r2SCAN meta-GGA predicts that Y2MgZr3N6 in C2/m has an unscreened Drude plasma energy of 5.02 eV, a minimum unscreened plasma energy over polarizations of 4.69 eV, a lowest-energy plasmon of 2.00 eV, a transparency bandwidth above the plasmon resonance of 0.82 eV, a plasmonic quality factor −ε1/ε2 at 633 nm of 0.21 and a solar-weighted absorptance of an optically thick sample of 47 %.

r2SCAN meta-GGA gives SrCaGe in Pnma (at a temperature of 600 K) an upper cut-off frequency enclosing 50% of the integrated spectral thermal conductivity κ(ω) of 45 cm^-1 and an upper cut-off frequency enclosing 90% of the integrated spectral thermal conductivity κ(ω) of 110 cm^-1.

r²SCAN+U shifted to the HSE06 gap predicts that Ag2FeInO4 in P-3m1 has an index of refraction at 589 nm for light polarized perpendicular to the c-axis of 2.52 and a real part of the refractive index for E ∥ c at 589 nm of 2.36.

DFT (PBEsol) predicts that HgSb2S2Cl2 in C2/m has a hole effective mass (harmonic mean over directions) of 0.341 m_e, an arithmetic mean of the Voigt and Reuss shear moduli of 8.36 GPa, a modulus of elasticity (Hill average) of 21.67 GPa, a Poisson's ratio (Voigt–Reuss–Hill average) of 0.296 and a polycrystalline longitudinal elastic wave velocity vl of 2.355 km/s.

r²SCAN with HSE06 band edges gives the O self-interstitial (O_i) in PbTi2O6 in C2/m a (4+/3+) level relative to the valence band maximum of 0.40 eV, a (4+/3+) level's depth below the conduction band minimum of 1.83 eV, a (3+/2+) level relative to the valence band maximum of 1.17 eV, a (3+/2+) level's depth below the conduction band minimum of 1.06 eV, a (2+/+) level relative to the valence band maximum of 1.24 eV and a (2+/+) level's depth below the conduction band minimum of 0.98 eV.

r2SCAN meta-GGA predicts that Y2MgRh4Ge3 in P-4m2 has an Y-site Vzz of 3.02 ×10²¹ V/m², an yttrium electric field gradient (EFG) asymmetry parameter of 0.10, a Mg-site Vzz of -0.25 ×10²¹ V/m², a magnesium electric field gradient (EFG) asymmetry parameter of 0.00, an absolute value of the nuclear quadrupole coupling constant of magnesium of 1.23 MHz and a position of the highest-frequency peak in the magnesium NQR spectrum of 0.368 MHz.

r²SCAN with HSE06 band edges gives La substituting for Sr (La_Sr) in SrGa2Ge2O8 in P21/c (defect formation energy minimized over growth conditions) (remark: further charges may be stable) a formation energy for EF in the middle of the band gap of -0.65 eV.

r2SCAN meta-GGA gives YAl3O6 in C2/c a Fröhlich α (electrons) of 2.10, a conduction-band polaron binding energy of 166 meV, an electron effective mass including polaronic renormalisation of 0.78 m_e, a dimensionless Fröhlich hole–phonon coupling constant of 5.61 and an averaged LO-phonon energy ELO of 77 meV.

r2SCAN meta-GGA predicts that HfTaGa in Fmmm has a mean net atomic charge of Hf from Bader analysis of 1.12 e, a mean net atomic charge of Ta from Bader analysis of 0.21 e and a mean net atomic charge of Ga from Bader analysis of -1.33 e.

r²SCAN+U predicts that Ba2MnNbO6 in C2/c (at 300 K) has an upper cut-off frequency enclosing 50% of the integrated spectral thermal conductivity κ(ω) of 59 cm^-1 and an upper cut-off frequency enclosing 90% of the integrated spectral thermal conductivity κ(ω) of 207 cm^-1.

r²SCAN with HSE06 band edges predicts that the H interstitial (H_i) in wurtzite BeSe (defect formation energy minimized over growth conditions) has a formation energy for EF in the middle of the band gap of 2.12 eV.

r2SCAN meta-GGA predicts that AgAu3Zn5 in P63/mcm has a formation enthalpy of -0.18 eV per atom.

r2SCAN meta-GGA gives La4RhPt2 in C2/m a volume-specific absorption cross-section σ_abs/V of a small sphere in H₂O (400–700 nm) of 18 μm²/μm³ and a volume-specific absorption cross-section σ_abs/V of a small sphere in H₂O (700–1350 nm) of 6.9 μm²/μm³.

DFT-LDA gives CO2 in R-3m a 50th-percentile optical transition energy of 9.148 eV.

r2SCAN meta-GGA gives Sc2ZrNiCu2Ga3 in Ima2 a volume of 15.9 A^3/atom.

r2SCAN meta-GGA gives TiVB4 in P6/mmm a formation enthalpy of -0.94 eV per atom.

r2SCAN meta-GGA gives Bi2PdO4 in P4/ncc (at a temperature of 300 K) a median free path of the heat carriers of 58 nm, a median speed of heat-carrying phonons of 1.6 km/s and a median relaxation time of heat-carrying phonons of 30 ps.

r²SCAN+rVV10 predicts that CsTlCuCl6 in C2 has a conduction-band effective mass of 10.00 m_e.

r2SCAN meta-GGA predicts that chalcopyrite AgGaSe2 in I-42d (remark: signs depend on the cell's orientation) has a piezoelectric stress coefficient e14 of 0.27 C/m2 and a piezoelectric stress coefficient e36 of 0.00 C/m2.

HSE06 hybrid DFT predicts that BaNb2O6 in C2/m (-0.8% strain applied along the [001] axis) has a lowest zone-center optical phonon frequency (negative if imaginary) of 85.18 cm^-1.

HISS gives SrYZn2Ga2 in P-3m1 a computed VBM–CBM gap of 0.00 eV.

r2SCAN meta-GGA gives the Ti-vacancy pair (Ti_Ga–Va_O) in β-Ga2O3 a complex binding energy (energy released on pairing) for (Ti_Ga–Va_O)^3+ from Ti_Ga^+ + Va_O^2+ of -0.68 eV, a complex binding energy (energy released on pairing) for (Ti_Ga–Va_O)^+ from Ti_Ga^+ + Va_O^0 of -0.38 eV and a complex binding energy (energy released on pairing) for (Ti_Ga–Va_O)^0 from Ti_Ga^0 + Va_O^0 of -0.15 eV.

r²SCAN with spin–orbit coupling predicts that CsCa2Cl5 in Immm has a r²SCAN energy gap with spin-orbit interaction of 5.19 eV.

AM05 gives AgPt3Au4Al8 in P1 a computed VBM–CBM gap of 0.00 eV.